Computed values

Ce3PdPt2InSn2 (Amm2) by DFT (r2SCAN) => energy above hull 0.0 meV/atom, cohesive energy 5.09 eV/atom, states at Fermi level 0.71 per eV per atom, unenhanced Sommerfeld coefficient 15.12 mJ/(mol K²), density 10.11 g/cm³, formation energy with spin-orbit coupling -1.035 eV/atom
RbPbIO₆ (P6₃22) by DFT (r2SCAN) => isochoric heat capacity (50 K) 45.9 J/(mol K), isochoric heat capacity (100 K) 83.7 J/(mol K), isochoric heat capacity (200 K) 139.5 J/(mol K), isochoric heat capacity (298 K) 172.8 J/(mol K), isochoric heat capacity (600 K) 208.8 J/(mol K), isochoric heat capacity (1000 K) 218.7 J/(mol K)
Y2Cu4AuGa3 (P-4m2) by DFT (r2SCAN) => energy above hull 82 meV/atom, cohesive energy 4.02 eV/atom, states at Fermi level 0.54 per eV per atom, unenhanced Sommerfeld coefficient 12.7 mJ/(mol K²), density 8.11 g/cm³, formation energy with spin-orbit coupling -0.450 eV/atom
Ba₄Ge₃O₁₀ (C2/c) by r2SCAN, harmonic => ratio of the lowest phonon gap's upper edge to its lower (1 if there is no gap) by r2SCAN 1.05, zero-point energy by r2SCAN 58.6 meV per atom, vibrational entropy at 298 K by r2SCAN 439 J/(mol K)
Mg₁₃Ir (C2/m) by DFT (r2SCAN) => energy above hull 6 meV/atom, cohesive energy 2.21 eV/atom, states at Fermi level 0.31 per eV per atom, unenhanced Sommerfeld coefficient 10.1 mJ/(mol K²), density 2.87 g/cm³, formation energy with spin-orbit coupling -0.109 eV/atom
amorphous Ge–Sb–Se (38 at.% Ge, 26 at.% Sb and 36 at.% Se) by r2SCAN+rVV10 (remark: a learned potential made the glass) => vibrational entropy at 300 K 4.99 k_B per atom, zero-point energy 25.1 meV/atom
K₂EuF₆ (Immm) by DFT (r2SCAN) => vibrational entropy (50 K) 21.6 J/(mol K), vibrational entropy (100 K) 77.4 J/(mol K), vibrational entropy (200 K) 182.7 J/(mol K), vibrational entropy (298 K) 260.1 J/(mol K), vibrational entropy (600 K) 408.6 J/(mol K), vibrational entropy (1000 K) 522.0 J/(mol K)
Ba3In2SnBi6 (P-3m1) by r2SCAN+rVV10 => energy above hull 118 meV/atom, cohesive energy 3.07 eV/atom, states at Fermi level 0.42 per eV per atom, unenhanced Sommerfeld coefficient 11.8 mJ/(mol K²), density 7.63 g/cm³, formation energy with spin-orbit coupling -0.516 eV/atom
TiVMnFe (F4̄3m) by DFT (r2SCAN) => energy above hull 76 meV/atom, cohesive energy 4.46 eV/atom, states at Fermi level 0.59 per eV per atom, unenhanced Sommerfeld coefficient 5.52 mJ/(mol K²), density 6.53 g/cm³
Pd5GeP (P4/mmm) by PBEsol+DMFT => electronic heat capacity coefficient γ 7.042 mJ/(mol K²)
VPt₃S₃Se₅ (P3m1) by PBEsol+DMFT => electronic heat capacity coefficient γ 38.38 mJ/(mol K²)
OsAsSe (P2₁/c) by r2SCAN, harmonic => ratio of the lowest phonon gap's upper edge to its lower (1 if there is no gap) by r2SCAN 1, zero-point energy by r2SCAN 37.5 meV per atom, vibrational entropy at 298 K by r2SCAN 84.3 J/(mol K)
SrPd₂Sn₂ (P4/nmm) by DFT (r2SCAN) => energy above hull 0.0 meV/atom, cohesive energy 4.05 eV/atom, states at Fermi level 0.46 per eV per atom, unenhanced Sommerfeld coefficient 5.45 mJ/(mol K²), density 7.68 g/cm³, formation energy with spin-orbit coupling -0.742 eV/atom
LaPdCuAl₂ (P4/nmm) by DFT (r2SCAN) => energy above hull 38 meV/atom, cohesive energy 4.47 eV/atom, states at Fermi level 0.67 per eV per atom, unenhanced Sommerfeld coefficient 7.85 mJ/(mol K²), density 6.30 g/cm³
YRu₂SiC (Cmcm) by a learned potential, harmonic, at constant volume, without any electrons' part, on a structure that the potential relaxed and DFT didn't => harmonic heat capacity at 298 K by a learned potential 104.5 J/(mol K)
amorphous indium magnesium oxide (Mg/(In+Mg) = 0.18) by r2SCAN+rVV10 (remark: a learned potential made the glass) => vibrational entropy at 300 K 2.61 k_B per atom, zero-point energy 61.2 meV/atom
NiB (I4₁/amd) by PBEsol+DMFT => electronic heat capacity coefficient γ 2.946 mJ/(mol K²)
MoP₂ (Cmc2₁) by PBEsol+DMFT => electronic heat capacity coefficient γ 1.425 mJ/(mol K²)
LiTlTeSe₃ (Cmcm) by r2SCAN+rVV10 => energy above hull 29 meV/atom, cohesive energy 2.91 eV/atom, states at Fermi level 0.14 per eV per atom, unenhanced Sommerfeld coefficient 1.98 mJ/(mol K²), density 6.38 g/cm³, formation energy with spin-orbit coupling -0.446 eV/atom
hexagonal graphite (C) by r2SCAN+rVV10 => isochoric heat capacity (50 K) 0.5 J/(mol K), isochoric heat capacity (100 K) 1.7 J/(mol K), isochoric heat capacity (200 K) 4.9 J/(mol K), isochoric heat capacity (298 K) 8.4 J/(mol K), isochoric heat capacity (600 K) 16.4 J/(mol K), isochoric heat capacity (1000 K) 21.0 J/(mol K); vs expt.: heat capacity 8.527 J/(mol K) (graphite, 298 K)
La₂Ni₃PdAs₄ (P4̄m2) by DFT (r2SCAN) => cohesive energy 4.69 eV/atom, states at Fermi level 0.38 per eV per atom, unenhanced Sommerfeld coefficient 9.0 mJ/(mol K²), density 8.08 g/cm³
ZnRh₂O₄ (Fd3̄m), element: O by r2SCAN, harmonic, at constant volume => harmonic heat capacity at 298 K by r2SCAN 128.8 J/(mol K)
Ir2CoNi (C2/m), +1.5% uniaxial strain along [100], other dimensions held by PBEsol+DMFT => electronic heat capacity coefficient γ 35.620 mJ/(mol K²)
Ba₃Te₄O₁₁ (P1̄) by DFT (r2SCAN) => isochoric heat capacity (50 K) 119 J/(mol K), isochoric heat capacity (100 K) 218 J/(mol K), isochoric heat capacity (200 K) 317 J/(mol K), isochoric heat capacity (298 K) 367 J/(mol K), isochoric heat capacity (600 K) 423 J/(mol K), isochoric heat capacity (1000 K) 439 J/(mol K)